Calculated properties

## LuOI (P4/nmm, no. 129)
r2SCAN+rVV10 results
basal-plane hole effective mass: 0.46 m_e
effective hole mass along the crystallographic c axis: 4.6 m_e

## WRuIr2 (Cmcm, no. 63), recoil-free γ-ray resonance absorption by iridium-193
r²SCAN results
δ(Ir) relative to metallic Ir: 0.79 mm/s

## LaZnGeF (P4/nmm, no. 129)
r²SCAN results
mean Bader basin volume V_Bader of La: 20.5 Å3
mean Bader basin volume V_Bader of Zn: 15.1 Å3
mean Bader basin volume V_Bader of Ge: 25.0 Å3
mean Bader basin volume V_Bader of F: 12.9 Å3

## LiBiSiO4 (Pna21)
r²SCAN results
calculated minimum vertical gap between the valence and conduction bands: 3.79 eV

## Cu2TlBSe4 (I-4, no. 82)
mBJ results
remark: doubtful
me*: 0.11 m_e

## KVO(PO4) (Pna21, no. 33)
r2SCAN+U results
effective hole mass along the crystallographic c axis: 7.3 m_e
a-axis hole mass mh,a: 14 m_e
hole effective mass along [010]: 17 m_e

## Ca3Ni7SiGe (R-3m, no. 166), R-3m ordering, 100% unlike pairs
r²SCAN results
atomic volume: 15 A^3/atom

## C17H20F2N4O3S (P1, no. 1)
r2SCAN+rVV10 results
hull distance: 305 meV per atom
E_coh per atom: 4.69 eV/atom
theoretical density: 1.60 g/cc

## Sr3Mn2CmO8 (Amm2)
r2SCAN+U results
total magnetization: 0.00 μB per formula unit
spin polarization at the Fermi level: 100 %

## Ga2SnBi2 (I4/mmm)
r2SCAN+rVV10 results
D(EF) with spin-orbit interaction: 0.45 per eV per atom

## CoGa3 (Pnma, no. 62)
r²SCAN results
real dielectric function ε1(633 nm): 9.7
ε2 at 633 nm: 22

## Ga2BiP (I-42d, no. 122)
r2SCAN+rVV10 results
atomic volume: 25 A^3/atom

## CuMg5O6 (Pmma, no. 51), temperature: 300
HSE results
remark: without scattering by spins
maximum directional lattice thermal conductivity κ_lat at room temperature (BTE with HSE06 force constants): 24.11 W m⁻¹ K⁻¹
mean lattice contribution to the thermal conductivity at room temperature with all elements monoisotopic (Boltzmann equation, HSE06): 22.54 W m⁻¹ K⁻¹
κph(300 K) along a from HSE06 Boltzmann transport calculations: 24.11 W m⁻¹ K⁻¹
b-axis lattice thermal conductivity at room temperature (HSE06, phonon BTE): 17.58 W m⁻¹ K⁻¹
lattice thermal conductivity along the c axis at room temperature (BTE, HSE06): 23.31 W m⁻¹ K⁻¹

## AgIn5Sn (C2/c)
r²SCAN results
silver 4d density of states at the Fermi energy per eV per silver atom: 0.052
indium 5s density of states at the Fermi energy per eV per indium atom: 0.12
indium 5p density of states at the Fermi energy per eV per indium atom: 0.31
tin 5s density of states at the Fermi energy per eV per tin atom: 0.096
tin 5p density of states at the Fermi energy per eV per tin atom: 0.36

## Mn2TiSn (Fm-3m, no. 225)
r²SCAN results
mean Bader basin volume V_Bader of Mn: 15.0 Å3
mean Bader basin volume V_Bader of Ti: 12.3 Å3
mean Bader basin volume V_Bader of Sn: 22.6 Å3

## Fr3Mn2Cl7 (I4/mmm, no. 139)
r2SCAN+U+rVV10 results
formation energy: -2.0 eV/atom

## Fe5AlS8 (F-43m)
GGA-PBEsol results
atomic volume: 14 A^3/atom

## IrPtCuAl6 (P4mm)
MACE-MPA-0 (machine-learned potential) results
lowest optical-branch frequency at the BZ center (negative for an imaginary mode): 65.77 cm⁻¹

## VCu2 (Cmcm, no. 63)
rev-vdW-DF2 results
remark: doubtful: it includes the strain energy of another functional's geometry
formation energy: 0.2 eV/atom

## Pd6Cu5Ge (Cmmm, no. 65)
r²SCAN results
Im ε_inter at ħω = 3 eV: 10
Im ε_inter at ħω = 5 eV: 5.4

## cubic AlP(110)/tetragonal CuGaS2(110)
r2SCAN+rVV10 with dielectric-dependent hybrid r2SCAN band edges results
remark: this method missed its lab check
Ec(AlP) - Ec(CuGaS2): 0.01 eV

## SrLa3Au2 (Pmc21, no. 26)
r²SCAN results
number of electrons in occupied 5d states per La atom: 2.4
occupied La 5d band center relative to the Fermi level: -1.46 eV
number of electrons in occupied 4f states per La atom: 0.1
occupied La 4f band center relative to the Fermi level: -1.61 eV
number of electrons in occupied 5d states per Au atom: 9.5
occupied Au 5d band center relative to the Fermi level: -4.86 eV

## CaBi4O9 (P2/c), electrons
r2SCAN + spin-orbit coupling results
Seebeck coefficient S at room temperature and doping concentration 1e+18 cm⁻³: -531 uV/K
Seebeck coefficient S at room temperature and doping concentration 1e+19 cm⁻³: -334 uV/K
Seebeck coefficient S at room temperature and doping concentration 1e+20 cm⁻³: -152 uV/K
Seebeck coefficient S at room temperature and doping concentration 1e+21 cm⁻³: -53 uV/K

## AgMg2F5 (Cmcm, no. 63)
r2SCAN+U, scaled to measurement results
r2SCAN+U-derived photon energy of Mn(II) emission: 2.13 eV

## La2ScRhPd2Sn3 (Amm2, no. 38)
r²SCAN results
La-site Vzz: 6.77 ×10²¹ V/m²
EFG asymmetry (La): 0.27
magnitude of e²qQ/h at the La site: 33.7 MHz
highest-frequency La NQR line: 7.17 MHz
Sc-site Vzz: -0.74 ×10²¹ V/m²
EFG asymmetry (Sc): 0.18

## CsMnP4O12 (P21, no. 4)
r2SCAN+U results
number of electrons in occupied 5p states per Cs atom: 6.0
cesium 5p band centre (filled states only, valence band top at zero): -5.61 eV
number of electrons in occupied 3d states per Mn atom: 4.8
manganese 3d band centre (filled states only, valence band top at zero): -3.44 eV
number of electrons in occupied 3p states per P atom: 1.1
phosphorus 3p band centre (filled states only, valence band top at zero): -6.25 eV

## alpha-quartz GeO2 (P3121), Si on Ge's site next to a vacancy of Ge
HSE results
remark: Si_Ge–v_Ge(0) has rearranged away from the named sites; the host may rearrange around Si_Ge–v_Ge(0); the host may rearrange around Si_Ge–v_Ge(-2); Si_Ge–v_Ge can rearrange into a lower defect
(0/−2) defect level above the top of the valence band: 3.77 eV
(0/−2) defect level below the bottom of the conduction band: 1.70 eV

## SrZn3Si (I4mm, no. 107)
HSE results
atomic volume: 20 A^3/atom

## NdH2I (R-3m, no. 166)
r2SCAN+rVV10 results
atomic volume: 19 A^3/atom

## oP10-CrB4
r²SCAN results
Im ε_inter at ħω = 0.5 eV: 46
Im ε_inter at ħω = 0.75 eV: 23
Im ε_inter at ħω = 1 eV: 15
Im ε_inter at ħω = 1.25 eV: 13
Im ε_inter at ħω = 1.5 eV: 16
Im ε_inter at ħω = 2 eV: 17

## Cu2MgSiTe3S (Cm)
r2SCAN+rVV10 results
Pugh's ratio B/G: 2.48
speed of longitudinal sound waves: 4.32 km/s
transverse acoustic velocity: 2.21 km/s
mean sound velocity vm: 2.48 km/s
Debye temperature TD: 253 K
minimum phonon thermal conductivity: 0.57 W m⁻¹ K⁻¹

## MoAlN2 (I41/amd)
r²SCAN results
theoretical density: 6.731 g/cc
average nearest-neighbor distance ⟨dNN⟩: 1.960 Å
a-axis length: 4.261 Å
c-axis lattice parameter: 8.205 Å
average distance from the Mo site to its 6 nearest neighbors: 2.158 Å